Calculations on Y7Sc24NbO48 (R-3) with r2SCAN yield a volume of the conventional unit cell (hexagonal axes) of 3012 Å³ and a number of atoms in the cell of 240.
Calculations on CeZn<sub>2</sub>GaAl (Imm2) with PET-OMat-S (machine-learned potential) yield a unit cell volume (Z = 2) of 192.4 Å³.
Calculations on HgN2I2 (C2/m) with r2SCAN+rVV10 yield a unit cell volume (10 atoms) of 311.0 Å³ and a volume per atom of 31.10 Å³.
With r2SCAN+U, we obtain for Cs<sub>2</sub>KU<sub>2</sub>Si<sub>4</sub>O<sub>14</sub> (P2/m) a conventional cell volume of 382.0 Å³, a number of atoms in the cell of 23 and a volume per atom of 16.61 Å³.
With r2SCAN, we obtain for CuNiSn (P-62m) a volume of the conventional unit cell of 132.6 Å³ and a number of formula units Z of 3.
Calculations on Ga<sub>4</sub>AsBi<sub>3</sub> (Amm2) with PBE yield a unit cell volume (16 atoms) of 495.7 Å³.
Calculations on MgRuBr<sub>4</sub> (Fdd2) with r2SCAN+rVV10 yield a volume of the unit cell (Z = 8) of 1127 Å³.
With r2SCAN, we obtain for MgCdSi<sub>2</sub>P<sub>4</sub> (I-4) a unit cell volume of 335.8 Å³ and a number of formula units Z of 2.
With PBEsol, we obtain for HfTi<sub>3</sub>S<sub>8</sub> (R-3m) a unit cell volume (hexagonal axes) of 700.6 Å³ and a number of formula units Z of 3.
Calculations on Ca<sub>3</sub>PdCu (R3) with r2SCAN yield a unit cell volume (hexagonal axes, Z = 9) of 1187 Å³.
With vdW-DF3-opt2, we obtain for ZrTe<sub>5</sub> (zirconium pentatelluride) (Cmcm) a unit cell volume of 797.8 Å³ and a number of formula units Z of 4.
With r2SCAN+rVV10, we obtain for Y<sub>5</sub>AlTe<sub>4</sub> (I4/m) a cell volume V (Z = 2) of 577.0 Å³.
Calculations on Co<sub>8</sub>PdPt (P4/m) with r2SCAN yield a volume of the conventional unit cell (10 atoms) of 118.0 Å³ and a volume per atom of 11.80 Å³.
Calculations on LaCO (C2/m) with r2SCAN+rVV10 yield a volume of the unit cell of 204.1 Å³ and a number of atoms in the cell of 12.
With r2SCAN, we obtain for Ca<sub>2</sub>ErRuO<sub>6</sub> (P2<sub>1</sub>/c) a cell volume (20 atoms) of 251.2 Å³.
With PBEsol, we obtain for LaLiOS (P4/nmm) a volume of the conventional unit cell of 136.5 Å³ and a number of formula units Z of 2.
Calculations on Ba3MgPa2O9 (Cm) with r2SCAN yield a cell volume V (Z = 2) of 480.3 Å³ and a volume per atom of 16.01 Å³.
With HISS, we obtain for La6As3P (Cm) a cell volume of 669.6 Å³ and a number of formula units Z of 2.
With r2SCAN, we obtain for Mg2HgSe3 (C2/m) a conventional cell volume of 522.1 Å³, a number of formula units Z of 4 and a volume per atom of 21.75 Å³.
With MACE-MPA-0 (machine-learned potential), we obtain for fluorite-type platinum dialuminide (Fm-3m) a unit cell volume (12 atoms) of 208.8 Å³ and a volume per atom of 17.40 Å³.
With SG4, we obtain for SrH<sub>4</sub>O<sub>2</sub>Br<sub>2</sub> (C2/m) a unit cell volume of 382.0 Å³, a number of formula units Z of 2 and a volume per atom of 21.22 Å³.
With MACE-MPA-0 (machine-learned potential), we obtain for Fe<sub>8</sub>Rh<sub>3</sub>Pd<sub>2</sub>Ni<sub>3</sub> (Amm2) a volume of the unit cell (Z = 2) of 414.9 Å³.
Calculations on LiPtSbS<sub>3</sub> (P2<sub>1</sub>2<sub>1</sub>2<sub>1</sub>) with r2SCAN+rVV10 yield a conventional cell volume of 490.1 Å³, a number of formula units Z of 4 and a volume per atom of 20.42 Å³.
With r2SCAN, we obtain for RbBa2Sr2Ca2H5S4 (C2/m) a conventional cell volume (64 atoms) of 1504 Å³.
With LDA, we obtain for WTaGe2Si2 (Amm2) a volume of the unit cell (12 atoms) of 172.3 Å³.
Calculations on PbHgTe<sub>2</sub> (R-3m) with PBE yield a conventional cell volume (hexagonal axes) of 384.3 Å³ and a number of atoms in the cell of 12.
With PET-MAD-S 1.6 (machine-learned potential), we obtain for ZrNbN<sub>2</sub> (P4/mmm) a cell volume V (Z = 1) of 45.98 Å³ and a volume per atom of 11.49 Å³.
Calculations on TaNbSi<sub>3</sub>C<sub>5</sub> (P3m1) with SevenNet-0 (machine-learned potential) yield a volume of the unit cell of 118.6 Å³ and a number of atoms in the cell of 10.
With PBE, we obtain for NbAg (Pm-3m) a conventional cell volume (Z = 1) of 36.12 Å³ and a volume per atom of 18.06 Å³.
Calculations on PbSiO<sub>3</sub> (lead metasilicate) (Pm-3m) with LDA yield a unit cell volume (Z = 1) of 49.84 Å³ and a volume per atom of 9.968 Å³.
Calculations on delta-Ni<sub>2</sub>Al<sub>3</sub> (P-3m1) with PBE yield a unit cell volume of 69.41 Å³ and a number of atoms in the cell of 5.
With r2SCAN, we obtain for AuAlSe<sub>2</sub> (R-3m) a volume of the conventional unit cell (hexagonal axes, Z = 3) of 274.9 Å³.